DFT results

- matlockite-type SrIF: DFT (r2SCAN) cell volume V (6 atoms) 166.1 Å³, volume per atom 27.69 Å³
- Sn₃ReS₂Se₆ (No. 156): rev-vdW-DF2 conventional cell volume 289.7 Å³, number of formula units Z 1
- Ce₄TlS₈ (No. 12): r2SCAN+rVV10 unit-cell volume (Z = 2) 827.1 Å³, volume per atom 31.81 Å³
- AgCa₃O₄ (No. 65): DFT (r2SCAN) volume of the conventional unit cell (Z = 2) 216.6 Å³, volume per atom 13.54 Å³
- CrMo₄As₄ (No. 87): DFT (PBEsol) unit cell volume 289.1 Å³, number of atoms in the cell 18, volume per atom 16.06 Å³
- B₄NPAs₂ (No. 25): GFN1-xTB (tight binding) unit cell volume (8 atoms) 115.6 Å³
- V₂NbKO₈ (No. 148): PBE+U volume of the conventional unit cell (hexagonal axes, 36 atoms) 623.2 Å³, volume per atom 17.31 Å³
- NbKS₂ (No. 194): PW91 cell volume V (8 atoms) 164.4 Å³, volume per atom 20.55 Å³
- Cd₃Cs₂S₄ (No. 72): DFT (r2SCAN) unit cell volume (36 atoms) 1093 Å³, volume per atom 30.37 Å³
- YPtBi (F-43m): CHGNet 0.3.0 (machine-learned potential) conventional cell volume (12 atoms) 309.4 Å³
- AlGaInP₃ (No. 156): GFN1-xTB (tight binding) cell volume (12 atoms) 276.9 Å³
- PtFeF₆ (No. 148): SevenNet-l3i5 (machine-learned potential) cell volume (hexagonal axes) 323.6 Å³, number of formula units Z 3
- BeLiRbF₄ (No. 82): DFT (r2SCAN) unit cell volume (14 atoms) 202.6 Å³
- AgPtTi₂ (No. 123): MS-PBEl unit cell volume (4 atoms) 63.47 Å³
- Ir₅Ni₃Nb₄ (No. 6): DFT (r2SCAN) conventional cell volume (12 atoms) 176.2 Å³, volume per atom 14.68 Å³
- Zn₂Ga₃Y₃N₂ (No. 166): DFT (r2SCAN) volume of the unit cell (hexagonal axes) 1152 Å³, number of atoms in the cell 60